DFT results

CuCrTe4 in No. 10 / DFT (PBEsol) (remark: other calculations of this phase find no net moment) / net moment: 2.52 μB/formula unit